Computed values

According to r2SCAN, LaPtPO (space group P4/nmm) has a reflectance at a wavelength of 450 nm of 40 %, a reflectance at a wavelength of 550 nm of 25 %, a reflectance at a wavelength of 633 nm of 12 % and a reflectance at a wavelength of 650 nm of 14 %. According to r2SCAN, hexagonal Y4InN3 (space group P63/mmc) has a reflectance at a wavelength of 450 nm of 24 %, a reflectance at a wavelength of 550 nm of 32 %, a reflectance at a wavelength of 633 nm of 38 % and a reflectance at a wavelength of 650 nm of 39 %. According to r2SCAN, YAu3Al7 (space group R-3c) has a reflectance at a wavelength of 450 nm of 58 %, a reflectance at a wavelength of 550 nm of 58 %, a reflectance at a wavelength of 633 nm of 59 % and a reflectance at a wavelength of 650 nm of 58 %. At the r2SCAN level, cubic HfNbMoAl (space group F-43m) shows a reflectance at a wavelength of 450 nm of 54 %, a reflectance at a wavelength of 550 nm of 47 %, a reflectance at a wavelength of 633 nm of 50 % and a reflectance at a wavelength of 650 nm of 51 %.